{"formula": "InF3", "sg": "R-3c", "case": "at 300 K", "xc": "r2SCAN", "100 × F_cubic/F_harmonic at classical thermal displacements": 21, "four-phonon share of heat-carrying phonon scattering in per cent": 16, "percentage contribution of tunneling to thermal conductivity": 7}
{"formula": "ThCo2Sn2", "sg": "P4/nmm", "case": "(111) surface", "xc": "r2SCAN", "surface energy [J/m2]": 1.2}
{"formula": "tetragonal MnCuI4", "sg": "I-4", "xc": "r²SCAN+U+rVV10", "worst-axis resistivity scaling figure of merit ρ0 × λ [×10⁻¹⁶ Ω m²]": 60.2, "spin polarisation of the current [%]": 100}
{"formula": "orthorhombic AlAu4Cu", "sg": "Cmmm", "xc": "r2SCAN", "heat of formation [eV per atom]": -0.1}
{"formula": "Ca2MnH6", "sg": "Fm-3m", "xc": "r2SCAN", "heat of formation [eV per atom]": -0.5}
{"formula": "tetragonal InRu3SiGe", "sg": "I4/mmm", "xc": "LDA", "mean density of states in a window of roughly ±0.4 eV centred on EF [states/eV per atom]": 0.495}
{"formula": "orthorhombic Ga6InP7", "sg": "Imm2", "xc": "PBEsol", "lowest q = 0 optical phonon frequency ν_opt (minus sign if imaginary) [cm⁻¹]": 57.02, "mean electronic dielectric constant ε∞": 10.80, "direction-averaged n(0)": 3.286}
{"formula": "cubic GeTe(100)/cubic GaN(110)", "xc": "r²SCAN+rVV10", "W_sep [J/m2]": 1.13, "minimum interfacial distance [Å]": 1.92, "potential step due to the interface dipole [eV]": -0.23}
{"formula": "orthorhombic CsRbGa2TaO9As", "sg": "P212121", "xc": "r2SCAN", "net spin moment [Bohr magnetons per atom]": 0.0}
{"formula": "K2CdBrCl3", "sg": "Immm", "xc": "r²SCAN+rVV10", "E(VB) − E(VB−1) [eV]": 0.15}
{"formula": "langasite-type NbAl3Ca3Si2O14", "case": "Al vacancy", "xc": "r²SCAN with HSE06 band edges", "remark": "further charges may be stable", "unpaired-electron count n_unp at a net charge of +3": 0.00, "unpaired-electron count n_unp at a net charge of +1": 0.00, "unpaired-electron count n_unp at a net charge of -2": 1, "unpaired-electron count n_unp at a net charge of -3": 0.00}
{"formula": "hexagonal ZrMg6Y2", "sg": "P6/mmm", "xc": "r2SCAN", "L*": 84, "colour parameter a*": -2, "CIELAB b*": 6, "C* (CIELAB color)": 7}
{"formula": "orthorhombic GaZn5Sr6", "sg": "Cmmm", "xc": "r2SCAN", "rigidity modulus [GPa]": 20.2, "Young's modulus [GPa]": 49.2, "Poisson's ratio σ": 0.22, "density [g/cc]": 4.35, "bulk modulus [GPa]": 28.9, "AU": 0.25}
{"formula": "monoclinic La8O8NS2F", "sg": "P2/m", "xc": "r2SCAN", "atomic volume [A^3/atom]": 18}
{"formula": "tetragonal Al2PdNb", "sg": "P4/mmm", "xc": "r2SCAN", "electronic density of states at the Fermi level N(EF) [per eV per atom]": 0.35}
{"formula": "cubic HfCa6O8", "sg": "Fm-3m", "case": "La atom occupying a Ca lattice site, at the defect's most favorable μ limit", "xc": "r²SCAN with HSE06 band edges", "remark": "further charges may be stable", "formation energy with the Fermi level at midgap [eV]": -0.82}
{"formula": "orthorhombic ZnMg2Se2S", "sg": "Cmc21", "case": "temp. 600 K", "xc": "r2SCAN", "κph [W/(m K)]": 4.7, "phonon thermal conductivity of the isotopically pure crystal [W/(m K)]": 4.8, "κL at 100 nm grain size [W/(m K)]": 2.9, "phonon thermal diffusivity Dph [mm²/s]": 2.8, "isochoric volumetric heat capacity [MJ/(m³ K)]": 1.70, "heat-capacity-weighted anharmonic phonon linewidth as a percentage of frequency": 2.8}
{"formula": "tetragonal Zn2Ag2Y", "sg": "I4/mmm", "case": "+2.4% biaxial strain parallel to (110), zero out-of-plane strain", "xc": "PET-OMat-S (machine-learned potential)", "lowest q = 0 optical phonon frequency ν_opt (minus sign if imaginary) [cm⁻¹]": 74.51}
{"formula": "RbHg3Br7", "sg": "C2/m", "xc": "r²SCAN+rVV10", "single-crystal elastic constant C11 [GPa]": 17.8, "single-crystal elastic constant C12 [GPa]": 10.4, "single-crystal elastic constant C13 [GPa]": 10.8, "single-crystal elastic constant C22 [GPa]": 21.7, "single-crystal elastic constant C23 [GPa]": 8.3, "single-crystal elastic constant C33 [GPa]": 35.6}
{"formula": "HgAu2Se2", "sg": "C2/m", "xc": "r²SCAN+rVV10", "energy above hull (E_hull) [meV atom⁻¹]": 37, "cohesion energy [eV per atom]": 2.85, "density [g/cc]": 9.66, "DFT+SOC formation energy [eV per atom]": -0.085}
{"formula": "orthorhombic Li2VO6P", "sg": "Pna21", "case": "n-type conduction", "xc": "r²SCAN with spin–orbit coupling", "remark": "The electrons are so heavy that they may hop rather than move in bands, which the calculation assumes", "Seebeck coefficient S at T = 300 K and doping concentration 1e+18 cm⁻³ [μV/K]": -753, "Seebeck coefficient S at T = 300 K and doping concentration 1e+19 cm⁻³ [μV/K]": -554, "Seebeck coefficient S at T = 300 K and doping concentration 1e+20 cm⁻³ [μV/K]": -356, "Seebeck coefficient S at T = 300 K and doping concentration 1e+21 cm⁻³ [μV/K]": -158}
{"formula": "orthorhombic Ti4Bi4SrO15", "sg": "Cmc21", "xc": "r²SCAN with spin–orbit coupling", "spin-splitting energy ΔE (VB) [meV]": 9, "SOC-induced conduction-band spin splitting [meV]": 53, "SOC-induced spin-splitting parameter α (conduction band) [eV Å]": 0.57}
{"formula": "tetragonal SnBiTlBr6", "sg": "P42nm", "case": "119Sn Mössbauer parameters", "xc": "r²SCAN+rVV10", "isomer shift (IS) at the Sn site relative to CaSnO3 or SnO2 [mm/s]": 4.11, "tin quadrupole splitting Δ [mm/s]": 0.19, "tin electric field gradient (Vzz) [×10²¹ V/m²]": -2.03, "EFG asymmetry parameter η at the Sn site": 0.83}
{"formula": "tetragonal Ga9K2Fr", "sg": "I-4m2", "xc": "r2SCAN", "average Bader charge of Fr [e]": 0.62, "average Bader charge of K [e]": 0.78, "average Bader charge of Ga [e]": -0.24}